Cu₂InSeS₂(110) [Cc], S-terminated, with CuSe beneath by r2SCAN => WF 5.95 eV
MnAmSbO₆ [P3̄1c] by r2SCAN+U => E above hull 18 meV atom⁻¹, mass per unit volume 7.47 g cm⁻³, DFT+SOC formation energy -2.275 eV per atom
Pd₆Cu₂Ag [Fmmm] by r2SCAN => mean Bader charge on palladium atoms -0.10 e, mean Bader charge on copper atoms 0.27 e, mean Bader charge on silver atoms 0.09 e
Sr₂Ga₇Ge [P4̄m2] by r2SCAN => formation energy -0.44 eV per atom